DFT results

Q: What does r²SCAN+U give for Ca2MnO4 [Pbam, No. 55]?
A: The volume of the conventional unit cell (14 atoms) is 164.5 Å³ and the volume per atom is 11.75 Å³.

Q: What does PBE+D3 give for fluorite-type LuH2 [Fm-3m, No. 225]?
A: The unit cell volume is 122.3 Å³, the number of formula units Z is 4 and the volume per atom is 10.19 Å³.

Q: What does SevenNet-l3i5+D3(BJ) (machine-learned potential) give for CaCdAs [C2/m]?
A: The unit cell volume (12 atoms) is 301.9 Å³.

Task: estimate the GGA-PBEsol result for VFe3Se4 [P-43m, No. 215].
Answer: volume of the unit cell 161.6 Å³ and number of formula units Z 1

Q: What does GGA-PBEsol give for NiCuO4 [Imma, No. 74]?
A: The volume of the unit cell is 254.7 Å³ and the number of formula units Z is 4.

Task: estimate the r²SCAN result for YNbSi [I4/mmm, No. 139].
Answer: cell volume V (12 atoms) 248.4 Å³

Q: What does PET-MAD-S 1.6 (machine-learned potential) give for In6Bi2SbTe2Se [Cm, No. 8]?
A: The unit cell volume is 696.7 Å³ and the number of formula units Z is 2.

Task: estimate the r²SCAN+rVV10 result for Na2CaZnBi2 [Pmc21].
Answer: cell volume 329.6 Å³, number of formula units Z 2 and volume per atom 27.47 Å³

Q: What does SevenNet-0 (machine-learned potential) give for CSn2SiO8 [P3m1, No. 156]?
A: The unit cell volume (12 atoms) is 249.1 Å³.

Task: estimate the DFT-LDA result for GaInNSb [R3m, No. 160].
Answer: unit cell volume (hexagonal axes, Z = 3) 231.7 Å³

Task: estimate the r²SCAN result for Sr2Ag2ZrSe4S [Cm].
Answer: unit cell volume 498.8 Å³, number of formula units Z 2 and volume per atom 24.94 Å³

Q: What does r²SCAN give for YCrS3 [Pnma, No. 62]?
A: The cell volume V (20 atoms) is 381.2 Å³.

Q: What does r²SCAN+rVV10 give for Mg2RhAl3 [P63/mmc, No. 194]?
A: The volume of the unit cell is 198.8 Å³ and the number of atoms in the cell is 12.

Task: estimate the MACE-MPA-0+D3(BJ) (machine-learned potential) result for Hf3Se5S [P31m].
Answer: unit cell volume 210.9 Å³ and number of atoms in the cell 9

Q: What does MACE-MPA-0 (machine-learned potential) give for ScFeSi [I4/mmm]?
A: The unit-cell volume (Z = 4) is 186.6 Å³.

Q: What does GGA-PBE give for MgCoRh2 [Fm-3m, No. 225]?
A: The conventional cell volume (16 atoms) is 223.5 Å³.

Task: estimate the r²SCAN result for Ba2MgRh4Sn3 [P-4m2, No. 115].
Answer: unit cell volume 229.6 Å³, number of formula units Z 1 and volume per atom 22.96 Å³

Task: estimate the PET-MAD-S 1.6 (machine-learned potential) result for KAlS2 [C2, No. 5].
Answer: conventional cell volume 485.3 Å³ and number of atoms in the cell 16

Q: What does AM05 give for SbGa4P3As2 [R3m, No. 160]?
A: The cell volume (hexagonal axes) is 709.4 Å³, the number of atoms in the cell is 30 and the volume per atom is 23.65 Å³.

Task: estimate the r²SCAN result for Ca2CoGe2 [C2/m, No. 12].
Answer: conventional cell volume 418.4 Å³, number of atoms in the cell 20 and volume per atom 20.92 Å³

Task: estimate the r²SCAN result for Fe3Ni20B6 [Fm-3m].
Answer: unit-cell volume (116 atoms) 1116 Å³ and volume per atom 9.620 Å³

Task: estimate the GGA-PBE result for Nb13Mn8Al9 [R3m, No. 160].
Answer: cell volume (hexagonal axes) 1385 Å³, number of formula units Z 3 and volume per atom 15.39 Å³

Task: estimate the r²SCAN result for Ti6Se5O [P-62m, No. 189].
Answer: cell volume V 191.1 Å³ and number of formula units Z 1

Q: What does GGA-PBEsol give for MgAl2B6 [P6/mmm, No. 191]?
A: The unit cell volume is 78.13 Å³ and the number of atoms in the cell is 9.

Task: estimate the SevenNet-l3i5+D3(BJ) (machine-learned potential) result for LaFCl2 [P63/mmc].
Answer: conventional cell volume (8 atoms) 190.9 Å³ and volume per atom 23.86 Å³

Task: estimate the r²SCAN result for CeZnGa [P63/mmc, No. 194].
Answer: unit cell volume (Z = 2) 132.9 Å³ and volume per atom 22.15 Å³

Q: What does r²SCAN give for Ba3H5 [P63/mcm, No. 193]?
A: The conventional cell volume (16 atoms) is 317.1 Å³ and the volume per atom is 19.82 Å³.

Q: What does r²SCAN give for TiTaNbC3 [P3m1, No. 156]?
A: The unit cell volume (6 atoms) is 65.13 Å³.

Q: What does r²SCAN give for UNiGe [Pnma, No. 62]?
A: The unit cell volume is 215.0 Å³ and the number of atoms in the cell is 12.

Q: What does HSE12s give for NbPtSi2 [P4/nmm]?
A: The unit cell volume is 120.2 Å³ and the number of formula units Z is 2.

Q: What does PBE+D3 give for SnTe2 [Fd-3m]?
A: The volume of the conventional unit cell is 1637 Å³ and the number of formula units Z is 16.

Task: estimate the r²SCAN+rVV10 result for α-La2W2O9.
Answer: conventional cell volume (26 atoms) 345.3 Å³ and volume per atom 13.28 Å³